First-principles data

formula	space group	system	functional	remark	result	lab value
TiAgZn4	P6/mmm, #191	-	r2SCAN	-	field gradient Vzz (Ti) -3.21 ×10²¹ V/m²; field gradient's asymmetry (Ti) 0.00; quadrupole coupling size (Ti) 19.2 MHz; highest NQR line (Ti) 4.11 MHz; field gradient Vzz (Ag) -8.36 ×10²¹ V/m²; field gradient's asymmetry (Ag) 0.00	-
Sc4FeCo	P4/mmm, #123	-	r2SCAN	-	elastic constant (C11) 136 GPa; elastic constant (C12) 38.5 GPa; elastic constant (C13) 43.8 GPa; elastic constant (C33) 103 GPa; elastic constant (C44) 41.4 GPa; elastic constant (C66) 35.1 GPa	-
Zn2BeO3	Cc	(010) surface	r2SCAN	-	surface ionization energy 6.57 eV	-
HfTe	P4/nmm, #129	-	r2SCAN+D3	-	volume 24.6 Å³/atom	-
Ca3Ni7B2	R-3m, #166	electrons in the conduction band	HSE06 + SOC	-	Seebeck coefficient at 300 K (doping 1e+18 per cm³) -26 μV/K; Seebeck coefficient at 300 K (doping 1e+19 per cm³) -26 μV/K; Seebeck coefficient at 300 K (doping 1e+20 per cm³) -27 μV/K; Seebeck coefficient at 300 K (doping 1e+21 per cm³) -25 μV/K	-
NpAm2O6	P-3m1, #164	-	r2SCAN+U	-	states at the Fermi level 0.58 per eV per atom	-
Ba2SrGa2O6	I4/mmm, #139	-	r2SCAN	-	mean electron mass 0.40 m_e	-
ZnTa2O6 (zinc tantalate)	Imm2, #44	(1 0 0) surface plane, 5.6 Å film	HISS	-	surface ionization energy 8.54 eV	-
Cs2NaCrCl6	Fm-3m	-	r2SCAN+U+rVV10	-	electron density of states mass 2.0 m_e; effective density of conduction states at 300 K 7.3e+19 per cm³; distance to the next conduction band of its spin 0.17 eV; hole mass 3.1 m_e; hole density of states mass 8.3 m_e; effective density of valence states at 300 K 6e+20 per cm³	-
Mo4AlGeC2	P-6m2, #187	-	r2SCAN	-	quadrupole coupling size (Ge) 69.4 MHz; highest NQR line (Ge) 11.6 MHz; field gradient Vzz (C) 0.17 ×10²¹ V/m²; field gradient's asymmetry (C) 0.00	-
Sr3SeO6	R-3, #148	-	r2SCAN	-	electron mass (in the ab plane) 0.64 m_e; electron mass (along c) 0.63 m_e	-
C11H11BrO2S	Cc, #9	-	r2SCAN+rVV10	-	energy above hull 218 meV/atom; cohesive energy 4.79 eV/atom; density 1.76 g/cm³	-
10H-SiC	P3m1	+1% biaxial strain in the (10-10) plane	TASK	-	calculated smallest direct gap 3.901 eV	unstrained SiC (cubic, F-43m): smallest direct gap = 6.0 eV (300 K)
bixbyite diindium trioxide	-	carbon hopping between interstitial positions, 4+ charge state	RPA+ on HSE06's orbitals	this method missed its lab check	migration barrier (in all three dimensions) 1.81 eV	-
BaHBrCl	Pm, #6	+1% biaxial strain in the (001) plane	r2SCAN+D4	-	energy relative to the unstrained cell 0.767 meV/atom; mean in-plane stress, positive in tension 0.469 GPa	-
Ca2NbN3	C2/c, #15	-	r2SCAN	-	elastic constant (C44) 35.1 GPa; elastic constant (C55) 88.9 GPa; elastic constant (C66) 85.6 GPa; elastic constant (C15) -6.9 GPa; elastic constant (C25) 24.2 GPa; elastic constant (C35) -31.8 GPa	-